* hexagonal Co$_{3}$Ta (P6$_{3}$/mmc, hexagonal): PBEsol+DMFT electronic heat capacity coefficient γ 10.968 mJ/(mol K²)
* rhombohedral Al$_{4}$AuLaGe$_{2}$ (R$\bar{3}$m, rhombohedral), element: Au: r²SCAN, harmonic ratio of the lowest phonon gap's upper edge to its lower (1 if there is no gap) by r2SCAN 1.17, zero-point energy by r2SCAN 36.4 meV per atom, vibrational entropy at 298 K by r2SCAN 243.2 J/(mol K), mean frequency of Au's vibrations by r2SCAN 112 cm⁻¹, mean force constant of Au by r2SCAN 184 N/m, root-mean-square displacement of Au along one axis at 0 K by r2SCAN 0.0304 Å
* trigonal Sn$_{2}$PbS$_{3}$ (P$\bar{3}$m1, trigonal): PBEsol lowest optical phonon at the zone centre (negative if imaginary) 44.98 cm⁻¹, mean linear thermal expansion coefficient at 300 K 23.82 10⁻⁶/K, thermal expansion coefficient across the c axis at 300 K 25.57 10⁻⁶/K, thermal expansion coefficient along the c axis at 300 K 20.31 10⁻⁶/K, mean Grüneisen parameter at 300 K 2.619, heat capacity at constant pressure at 300 K 153.12 J/(mol K)
* ordered MnGaAl0.5In0.5 (Pmm2, orthorhombic), Pmm2 ordering, 100% unlike pairs: PBEsol+DMFT electronic heat capacity coefficient γ 33.78 mJ/(mol K²)
* monoclinic TiU$_{2}$K$_{2}$Se$_{6}$ (C2/m, monoclinic): r²SCAN+rVV10 energy above hull 33 meV/atom, cohesive energy 4.72 eV/atom, states at Fermi level 0.23 per eV per atom, unenhanced Sommerfeld coefficient 6.1 mJ/(mol K²), density 5.43 g/cm³, formation energy with spin-orbit coupling -1.532 eV/atom
* Sr3Ta6Si4O26 (P-62m): r²SCAN vibrational entropy (50 K) 78 J/(mol K), vibrational entropy (100 K) 238 J/(mol K), vibrational entropy (200 K) 546 J/(mol K), vibrational entropy (298 K) 796 J/(mol K), vibrational entropy (600 K) 1353 J/(mol K), vibrational entropy (1000 K) 1817 J/(mol K)
* orthorhombic InZnMgSc (Pmmm, orthorhombic): r²SCAN energy above hull 52 meV/atom, cohesive energy 2.74 eV/atom, states at Fermi level 0.39 per eV per atom, unenhanced Sommerfeld coefficient 3.68 mJ/(mol K²), density 5.18 g/cm³
* triclinic BaFeB$_{2}$O$_{6}$ (P$\bar{1}$, triclinic): r²SCAN+U vibrational entropy (50 K) 17 J/(mol K), vibrational entropy (100 K) 53 J/(mol K), vibrational entropy (200 K) 123 J/(mol K), vibrational entropy (298 K) 183 J/(mol K), vibrational entropy (600 K) 317 J/(mol K), vibrational entropy (1000 K) 433 J/(mol K)
* La2RuAuC (P4/mmm): r²SCAN energy above hull 27 meV/atom, cohesive energy 5.56 eV/atom, states at Fermi level 0.47 per eV per atom, unenhanced Sommerfeld coefficient 5.50 mJ/(mol K²), density 8.80 g/cm³, formation energy with spin-orbit coupling -0.525 eV/atom
* Ca2Fe2P2CN (Imma): PBEsol+DMFT electronic heat capacity coefficient γ 21.272 mJ/(mol K²)
* tetragonal GaPt$_{2}$ScCa (I$\bar{4}$m2, tetragonal): r²SCAN energy above hull 69 meV/atom, cohesive energy 5.13 eV/atom, states at Fermi level 0.48 per eV per atom, unenhanced Sommerfeld coefficient 5.60 mJ/(mol K²), density 8.94 g/cm³, formation energy with spin-orbit coupling -1.051 eV/atom
* BaP2O6 (P212121): r²SCAN vibrational entropy (50 K) 17.1 J/(mol K), vibrational entropy (100 K) 53.1 J/(mol K), vibrational entropy (200 K) 117.0 J/(mol K), vibrational entropy (298 K) 169.2 J/(mol K), vibrational entropy (600 K) 288.0 J/(mol K), vibrational entropy (1000 K) 391.5 J/(mol K)
* monoclinic Pt$_{5}$Sc (C2/m, monoclinic): r²SCAN energy above hull 51 meV/atom, cohesive energy 6.11 eV/atom, states at Fermi level 0.83 per eV per atom, unenhanced Sommerfeld coefficient 11.76 mJ/(mol K²), density 18.01 g/cm³, formation energy with spin-orbit coupling -0.681 eV/atom
* orthorhombic AgSc$_{2}$S (Cmcm, orthorhombic): r²SCAN energy above hull 45 meV/atom, cohesive energy 4.62 eV/atom, states at Fermi level 0.51 per eV per atom, unenhanced Sommerfeld coefficient 4.80 mJ/(mol K²), density 4.94 g/cm³
* glassy (SiO$_{2}$)$_{0.844}$(P$_{2}$O$_{5}$)$_{0.092}$(B$_{2}$O$_{3}$)$_{0.064}$: r²SCAN+rVV10 (remark: a learned potential made the glass) vibrational entropy at 300 K 1.71 k_B per atom, zero-point energy 108 meV/atom
* tetragonal Al$_{3}$Zn$_{4}$AgCa$_{2}$ (P$\bar{4}$m2, tetragonal): r²SCAN energy above hull 69 meV/atom, cohesive energy 2.62 eV/atom, states at Fermi level 0.44 per eV per atom, unenhanced Sommerfeld coefficient 10.3 mJ/(mol K²), density 4.51 g/cm³
* tetragonal Al$_{2}$CuPtLa (P4/nmm, tetragonal): r²SCAN energy above hull 22 meV/atom, cohesive energy 4.96 eV/atom, states at Fermi level 0.72 per eV per atom, unenhanced Sommerfeld coefficient 8.55 mJ/(mol K²), density 7.81 g/cm³, formation energy with spin-orbit coupling -0.825 eV/atom
* cubic titanium monoselenide (TiSe) (Pm$\bar{3}$m, cubic): PBEsol+DMFT electronic heat capacity coefficient γ 1.886 mJ/(mol K²)
* rhombohedral Ga$_{6}$In$_{12}$Ge (R$\bar{3}$, rhombohedral): r²SCAN cohesive energy 2.51 eV/atom, states at Fermi level 0.40 per eV per atom, unenhanced Sommerfeld coefficient 17.7 mJ/(mol K²), density 6.62 g/cm³
* orthorhombic IrY$_{2}$Si$_{3}$ (Fmmm, orthorhombic): r²SCAN energy above hull 0.0 meV/atom, cohesive energy 5.90 eV/atom, states at Fermi level 0.26 per eV per atom, unenhanced Sommerfeld coefficient 3.72 mJ/(mol K²), density 6.49 g/cm³, formation energy with spin-orbit coupling -0.998 eV/atom
* monoclinic Sc$_{4}$AsP$_{2}$Se (P2/m, monoclinic): r²SCAN energy above hull 5 meV/atom, cohesive energy 5.30 eV/atom, states at Fermi level 0.23 per eV per atom, unenhanced Sommerfeld coefficient 4.40 mJ/(mol K²), density 4.20 g/cm³
* tetragonal Au$_{3}$PdY$_{2}$Ge$_{4}$ (P$\bar{4}$m2, tetragonal): r²SCAN energy above hull 80 meV/atom, cohesive energy 4.38 eV/atom, states at Fermi level 0.35 per eV per atom, unenhanced Sommerfeld coefficient 8.3 mJ/(mol K²), density 9.90 g/cm³, formation energy with spin-orbit coupling -0.590 eV/atom
* cubic GaCuYCa (F$\bar{4}$3m, cubic): r²SCAN energy above hull 90 meV/atom, cohesive energy 3.59 eV/atom, states at Fermi level 0.61 per eV per atom, unenhanced Sommerfeld coefficient 5.72 mJ/(mol K²), density 4.88 g/cm³
* orthorhombic Pd$_{5}$CoFe$_{2}$ (Pbam, orthorhombic): r²SCAN energy above hull 36 meV/atom, cohesive energy 4.44 eV/atom, states at Fermi level 0.46 per eV per atom, unenhanced Sommerfeld coefficient 8.72 mJ/(mol K²), density 10.5 g/cm³
* monoclinic Ag$_{2}$Pd$_{4}$La$_{3}$ (C2/m, monoclinic): r²SCAN energy above hull 53 meV/atom, cohesive energy 4.43 eV/atom, states at Fermi level 0.43 per eV per atom, unenhanced Sommerfeld coefficient 9.00 mJ/(mol K²), density 8.50 g/cm³
* orthorhombic Ga$_{8}$Cu$_{2}$Ni$_{3}$ (Cmmm, orthorhombic): r²SCAN energy above hull 47 meV/atom, cohesive energy 3.66 eV/atom, states at Fermi level 0.35 per eV per atom, unenhanced Sommerfeld coefficient 10.8 mJ/(mol K²), density 7.68 g/cm³
* cubic Np$_{3}$CaK$_{4}$O$_{12}$ (Im$\bar{3}$m, cubic): r²SCAN vibrational entropy (50 K) 46 J/(mol K), vibrational entropy (100 K) 162 J/(mol K), vibrational entropy (200 K) 374 J/(mol K), vibrational entropy (298 K) 532 J/(mol K), vibrational entropy (600 K) 850 J/(mol K), vibrational entropy (1000 K) 1098 J/(mol K)
* rhombohedral Fe$_{9}$ZrSc$_{2}$ (R$\bar{3}$m, rhombohedral): r²SCAN energy above hull 46 meV/atom, cohesive energy 4.75 eV/atom, states at Fermi level 0.54 per eV per atom, unenhanced Sommerfeld coefficient 15.4 mJ/(mol K²), density 6.67 g/cm³
* monoclinic TaGaSrO$_{5}$ (C2/c, monoclinic): r²SCAN isochoric heat capacity (50 K) 28.0 J/(mol K), isochoric heat capacity (100 K) 68.8 J/(mol K), isochoric heat capacity (200 K) 124.8 J/(mol K), isochoric heat capacity (298 K) 153.6 J/(mol K), isochoric heat capacity (600 K) 184.8 J/(mol K), isochoric heat capacity (1000 K) 193.6 J/(mol K)
* Ag2Ga: r²SCAN volume change on forming from the elements -6.49 %, heat of formation -3.12 kJ/mol, energy above competing phases -3.12 kJ/mol, Young's modulus 75.900 GPa, bulk modulus 97.0 GPa, shear modulus 27.7 GPa
* hexagonal Nb$_{3}$V$_{3}$Ge$_{2}$Si (P$\bar{6}$2m, hexagonal), at 5 gigapascals: PBEsol+DMFT electronic heat capacity coefficient γ 43.974 mJ/(mol K²)
* tetragonal SnRh$_{5}$Ca$_{2}$Si$_{2}$ (P4/mbm, tetragonal): r²SCAN energy above hull 0.0 meV/atom, cohesive energy 5.26 eV/atom, states at Fermi level 0.22 per eV per atom, unenhanced Sommerfeld coefficient 5.1 mJ/(mol K²), density 7.74 g/cm³, formation energy with spin-orbit coupling -0.855 eV/atom